First-principles data

At the DFT (LDA) level, ScCuAl2 (P4/mmm) shows a unit cell volume of 61.27 Å³, a number of formula units Z of 1 and a volume per atom of 15.32 Å³. According to DFT (r2SCAN), Bi4W3O15 (Ima2) has a volume of the unit cell of 1213 Å³ and a number of formula units Z of 4. At the r2SCAN+U level, monoclinic Pu2BrCl5 (Pm, no. 6) shows a unit cell volume of 210.6 Å³ and a number of formula units Z of 1. According to rev-vdW-DF2, K2SnGeF6 (Pm) has a unit cell volume (10 atoms) of 192.9 Å³. According to DFT (LDA), Ca3Rh4Ge4 (I-43m) has a unit cell volume (Z = 2) of 414.3 Å³. At the r2SCAN+rVV10 level, tetragonal uranium oxide telluride (UOTe) (P4/nmm, no. 129) shows a conventional cell volume (Z = 2) of 121.4 Å³ and a volume per atom of 20.23 Å³. At the hybrid DFT (HSE06) level, rhombohedral Bi7Ge6SbO24 (R3, no. 146) shows a volume of the conventional unit cell (hexagonal axes, 114 atoms) of 1790 Å³. According to DFT (PBE), 4H-elemental silicon has a unit cell volume (8 atoms) of 164.0 Å³. According to r2SCAN+D3(BJ)-ATM, monoclinic SnPtSe4 (C2/m, no. 12) has a unit cell volume of 293.6 Å³ and a number of atoms in the cell of 12. At the DFT (r2SCAN) level, Hf2ZnSb3 (P-4m2) shows a cell volume (Z = 1) of 132.6 Å³. At the r2SCAN+rVV10 level, tetragonal PbZrF8 (I-4m2, no. 119) shows a cell volume V of 247.6 Å³, a number of formula units Z of 2 and a volume per atom of 12.38 Å³. At the r2SCAN+rVV10 level, cubic La7Te8 (Fm-3m, no. 225) shows a conventional cell volume of 2138 Å³ and a number of formula units Z of 4.